r²SCAN predicts that TiVAl4B12 (P6/mmm) has a unit cell volume of 299.9 Å³ and a number of formula units Z of 2.
r²SCAN+U gives Ni3V2O8 (Cmce) a unit cell volume (52 atoms) of 555.9 Å³.
r²SCAN gives PbLaNaSeTe2 (Cmcm) a volume of the unit cell of 762.4 Å³ and a number of formula units Z of 4.
optB88-vdW gives KNbO3 (Amm2) a unit-cell volume (Z = 2) of 131.9 Å³ and a volume per atom of 13.20 Å³.
HISS gives BaRh2Sb2 (I4/mmm) a conventional cell volume (Z = 2) of 243.4 Å³.
r²SCAN gives BaFeI4 (P21/m) a volume of the unit cell (Z = 4) of 1054 Å³.
r²SCAN+U predicts that Cs2VF6 (Cmcm) has a unit-cell volume of 657.7 Å³ and a number of atoms in the cell of 36.
r²SCAN+D3(BJ) gives InTeBr (C2/m) a unit-cell volume (Z = 4) of 393.4 Å³.
PBEsol predicts that Cs2AgBiIBr5 (I4mm) has a unit cell volume of 724.9 Å³ and a number of atoms in the cell of 20.
LDA predicts that InGa2As3 (Imm2) has a unit cell volume of 286.9 Å³ and a number of atoms in the cell of 12.
PET-MAD-S 1.6 (machine-learned potential) gives Sn2Ge3SiN8 (Pm) a unit cell volume of 185.7 Å³, a number of formula units Z of 1 and a volume per atom of 13.27 Å³.
SCAN+rVV10 predicts that HfTa2SiGe (Pmc21) has a unit-cell volume (Z = 2) of 162.9 Å³ and a volume per atom of 16.29 Å³.